First-principles data

We ran DFT (PBE) on AgBi$_{2}$CuLi$_{4}$ in R3m, no. 160 and found that its cell volume V (hexagonal axes, 24 atoms) is 449.9 Å³. We ran PET-OMat-S (machine-learned potential) on CaZn2P2 in P-3m1 and found that its cell volume V is 96.99 Å³ and its number of formula units Z is 1. We ran PET-OMat-S (machine-learned potential) on CdMg$_{4}$SSe$_{4}$ in Imm2, no. 44 and found that its cell volume V is 535.0 Å³ and its number of formula units Z is 2. When BiGeS$_{4}$Sb in I$\bar{4}$m2, no. 119 is calculated with SevenNet-0 (machine-learned potential), the cell volume V (14 atoms) is 344.8 Å³. When Ba$_{2}$KNPo in Cmcm, no. 63 is calculated with r2SCAN meta-GGA, the cell volume V (Z = 4) is 690.0 Å³. We ran GFN1-xTB (tight binding) on W in Fm-3m and found that its cell volume V is 67.44 Å³ and its number of atoms in the cell is 4. We ran DFT (PBEsol) on CuMn$_{2}$Pd$_{3}$ in P4/mmm, no. 123 (remark: not the ground state) and found that its cell volume V (6 atoms) is 83.21 Å³ and its volume per atom is 13.87 Å³. We ran r2SCAN meta-GGA on Sb in Fm$\bar{3}$m, no. 225 and found that its cell volume V (4 atoms) is 108.6 Å³. When Cu$_{2}$OS in Fmmm, no. 69 is calculated with r2SCAN meta-GGA, the cell volume V (Z = 8) is 453.1 Å³. When CsF$_{3}$Sr in I4/mcm, no. 140 is calculated with r²SCAN+rVV10, the cell volume V is 419.8 Å³, the number of atoms in the cell is 20 and the volume per atom is 20.99 Å³. We ran r²SCAN+rVV10 on BaNaO$_{4}$V in P3m1, no. 156 and found that its cell volume V (14 atoms) is 210.8 Å³. We ran r2SCAN meta-GGA on F$_{6}$GaIn$_{2}$ in C2/m, no. 12 and found that its cell volume V is 259.2 Å³ and its number of formula units Z is 2. When Cl$_{3}$Cu in C2/m, no. 12 is calculated with r²SCAN+D3(BJ) (remark: not the ground state), the cell volume V is 349.2 Å³ and the number of atoms in the cell is 16. We ran r2SCAN meta-GGA on Fe2Pt in Immm and found that its cell volume V (Z = 2) is 80.16 Å³. We ran r²SCAN+rVV10 on CdCl$_{8}$Cs$_{6}$ in Fm$\bar{3}$m, no. 225 and found that its cell volume V is 2497 Å³ and its number of atoms in the cell is 60. When ordered W$_{0.5}$Mo$_{0.5}$Se$_{2}$ in Cm, no. 8 is calculated with vdW-DF2, the cell volume V (12 atoms) is 281.5 Å³ and the volume per atom is 23.46 Å³.